Simulation summary

When AlPdMg4 in I422, #97 is calculated with r2SCAN meta-GGA, the Re εr at 633 nm wavelength is -19 and the imaginary part of the relative permittivity at 633 nm is 16.
We ran r2SCAN+rVV10 on BaMgPd in Cmcm and found that its Re εr at 633 nm wavelength is -5.4 and its imaginary part of the relative permittivity at 633 nm is 8.9.
When ZnLa2Ge3 in Fmmm, #69 is calculated with r2SCAN meta-GGA, the Re εr at 633 nm wavelength is -1.4 and the imaginary part of the relative permittivity at 633 nm is 14.
When Ru8YLa3P8 in P4/mmm, #123 is calculated with r2SCAN meta-GGA, the Re εr at 633 nm wavelength is 7.0 and the imaginary part of the relative permittivity at 633 nm is 13.
When Zn3PtSc4 in P4/mmm, #123 is calculated with r2SCAN meta-GGA, the Re εr at 633 nm wavelength is -1.8 and the imaginary part of the relative permittivity at 633 nm is 14.
We ran r2SCAN meta-GGA on InNi2Lu2 in Cmmm, #65 and found that its Re εr at 633 nm wavelength is -6.0 and its imaginary part of the relative permittivity at 633 nm is 15.
We ran r2SCAN meta-GGA on PtRhNiCo in I-4m2, #119 and found that its Re εr at 633 nm wavelength is -17 and its imaginary part of the relative permittivity at 633 nm is 32.
We ran r2SCAN+rVV10 on AuGe2Se2 in C2/m, #12 and found that its Re εr at 633 nm wavelength is 12 and its imaginary part of the relative permittivity at 633 nm is 16.
We ran r2SCAN meta-GGA on AuLa5 in P4/mmm, #123 and found that its Re εr at 633 nm wavelength is -8.4 and its imaginary part of the relative permittivity at 633 nm is 22.
We ran r2SCAN meta-GGA on Ti3FeNi2 in P4/mmm and found that its Re εr at 633 nm wavelength is 5.9 and its imaginary part of the relative permittivity at 633 nm is 16.
We ran r2SCAN meta-GGA on InTiZr3 in Cmcm, #63 and found that its Re εr at 633 nm wavelength is -4.0 and its imaginary part of the relative permittivity at 633 nm is 22.
When In9MgCa2 in P4/mmm, #123 is calculated with r2SCAN meta-GGA, the Re εr at 633 nm wavelength is -31 and the imaginary part of the relative permittivity at 633 nm is 17.
When α-Ta5Si3 in I4/mcm is calculated with r2SCAN meta-GGA, the Re εr at 633 nm wavelength is 1.1 and the imaginary part of the relative permittivity at 633 nm is 20.
We ran r2SCAN meta-GGA on CuTi2ZrN in P4/mmm, #123 and found that its Re εr at 633 nm wavelength is 2.1 and its imaginary part of the relative permittivity at 633 nm is 21.
We ran r2SCAN meta-GGA on ZnRuY2 in Fm-3m, #225 and found that its Re εr at 633 nm wavelength is 1.6 and its imaginary part of the relative permittivity at 633 nm is 14.
We ran r2SCAN meta-GGA on SnScBa2O6 in Fm-3m, #225 and found that its Re εr at 633 nm wavelength is 2.1 and its imaginary part of the relative permittivity at 633 nm is 0.17.
When Zn8Ag4Mg in Pmm2, #25 is calculated with r2SCAN meta-GGA, the Re εr at 633 nm wavelength is -14 and the imaginary part of the relative permittivity at 633 nm is 14.
We ran r2SCAN meta-GGA on Pd15PtBi4 in P4/mmm and found that its Re εr at 633 nm wavelength is -7.7 and its imaginary part of the relative permittivity at 633 nm is 35.
We ran r2SCAN+rVV10 on BiAu in Fm-3m, #225 and found that its Re εr at 633 nm wavelength is -27 and its imaginary part of the relative permittivity at 633 nm is 31.
When AlAg5La6 in Cmmm, #65 is calculated with r2SCAN meta-GGA, the Re εr at 633 nm wavelength is -5.2 and the imaginary part of the relative permittivity at 633 nm is 14.
When PtBa2Sb3 in Fmmm, #69 is calculated with r2SCAN+rVV10, the Re εr at 633 nm wavelength is 4.8 and the imaginary part of the relative permittivity at 633 nm is 17.
We ran r2SCAN meta-GGA on LiAcSi in P63/mmc and found that its Re εr at 633 nm wavelength is 5.2 and its imaginary part of the relative permittivity at 633 nm is 20.
When CuSr2O4 in I4/mmm, #139 is calculated with r2SCAN meta-GGA, the Re εr at 633 nm wavelength is 0.02 and the imaginary part of the relative permittivity at 633 nm is 5.7.
When La3Ag2Al4 in C2/m is calculated with r2SCAN meta-GGA, the Re εr at 633 nm wavelength is -2.5 and the imaginary part of the relative permittivity at 633 nm is 23.